{"compound": "alpha-Sr2CrO4", "method": "v2-sregTM", "remark": "other calculations of this phase find no net moment", "net magnetic moment per f.u. [μB]": 2.00}
{"compound": "Mn1 S3 Zr1", "space_group": "P21/m, No. 11", "method": "HSE03", "remark": "other calculations of this phase find no net moment", "total magnetic moment [μB/formula unit]": 4.99}
{"compound": "Ag1 F5 Si1", "space_group": "I-4, No. 82", "method": "r2SCAN meta-GGA", "magnetic moment [μB/formula unit]": 0.00}
{"compound": "Au2 Ga1 Zr1", "space_group": "Fm-3m, No. 225", "method": "r2SCAN meta-GGA", "net magnetic moment [μB/formula unit]": 0.00}
{"compound": "chalcopyrite AgInSe2", "method": "DFT (PBE)", "net magnetic moment [μB per formula unit]": 0.00}
{"compound": "U1 Zr2", "space_group": "P-6m2, No. 187", "method": "r2SCAN meta-GGA", "magnetic moment [μB per formula unit]": 2.34}
{"compound": "Fe1 O6 Pb2 Ta1", "space_group": "P4/mmm, No. 123", "method": "DFT (PBEsol)", "remark": "not the ground state", "net moment per formula unit [μB]": 4.09}
{"compound": "As5 C6 Hf10", "space_group": "P63/mmc, No. 194", "method": "r2SCAN meta-GGA", "magnetic moment per formula unit [μB]": 0.00}